r²SCAN predicts that CsTl(HF$_{2}$)$_{2}$ [I422] has a mean Bader charge on cesium atoms of 0.92 e, a mean Bader charge on thallium atoms of 0.89 e, a mean Bader charge on hydrogen atoms of 0.73 e and a mean Bader charge on fluorine atoms of -0.82 e. r²SCAN gives a bismuth-for-aluminum substitution in B2 RhAl (on 1 of 16 sublattice sites) a lattice parameter a of 3.009 Å, a doped-site bond distance d$_{avg}$, averaged over the 8 nearest neighbours of 2.673 Å and a change in average atomic volume of 3.148 %. r²SCAN gives a neutral V$_\text{Ag}$ center in Ni-Ag-In compound Ni$_{4}$AgIn [F$\bar{4}$3m] (24-atom cell, from the pure elements) (remark: not the ground state; doubtful) an E$_{f}$ of 0.98 eV. GGA-PBEsol predicts that SbGaF$_{6}$ [R$\bar{3}$] has a K$_{0}$ of 14 GPa. EAM (force field) gives Pd [Fm-3m] a VRH shear modulus G of 49.38 GPa, a VRH-averaged elastic modulus E of 136.6 GPa, an elastic tensor component C$_{11}$ of 232.8 GPa, an elastic tensor component C$_{12}$ of 175.7 GPa, an elastic tensor component C$_{44}$ of 71.30 GPa and a polycrystalline Poisson's ratio ν (Hill average) of 0.383. Experimentally, it has a shear modulus of 46 GPa, a Young's modulus of 115 GPa (fcc, 293 K, static), a C11 of 226.1 GPa (single crystal, 300 K), a C12 of 176.04 GPa (fcc, single crystal, 300 K, adiabatic), a C44 of 70.77 GPa (single crystal, 220 K) and a Poisson's ratio of 0.39 (fcc, 298 K, annealed). r²SCAN predicts that Ba$_{2}$Si$_{3}$O$_{8}$ [P2$_{1}$/c] has a hydrostatic pressure coefficient of the energy gap of 57.6 meV/GPa, a calculated band gap volume deformation potential of -3.65 eV, a calculated logarithmic volume derivative of the minimum direct bandgap of -3.65 eV and a B of 63.3 GPa. GGA-PBEsol predicts that Lu5Co3 [P4/ncc] has a ΔE$_{f}$ of -0.21 eV per atom. HSE06 gives Hg$_{2}$Ru$_{2}$O$_{7}$ pyrochlore a calculated E$_{g}$^dir of 1.22 eV. r²SCAN gives rubidium barium magnesium hydride (Rb$_{3}$BaMg$_{2}$H$_{9}$) [P$\bar{3}$m1] a convex hull distance ΔE$_{hull}$ of 73 meV atom⁻¹, a cohesive energy of 2.24 eV per atom and a density ρ of 2.89 g cm⁻³. r²SCAN gives Y2Rh3AuGe4 [P-4m2] a B of 138 GPa. r²SCAN predicts that Cu$_{2}$MnSnSe$_{2}$S$_{2}$ [C2] has a C44 of 34.5 GPa, a C55 of 21.2 GPa, a C66 of 33.3 GPa, a C15 of -7.5 GPa, a C25 of -0.8 GPa and a C35 of 8.4 GPa. r²SCAN gives LaNiSn2 [Cmcm] an RMS atomic displacement (La, a axis, 298 K) of 0.087 Å, a La rms displacement from equilibrium along b, ⟨u_b²⟩^(1/2), at 298 K of 0.093 Å, an rms displacement of La along c at 298 K of 0.089 Å, an RMS atomic displacement (Ni, a axis, 298 K) of 0.097 Å, a Ni rms displacement from equilibrium along b, ⟨u_b²⟩^(1/2), at 298 K of 0.088 Å and an rms displacement of Ni along c at 298 K of 0.096 Å.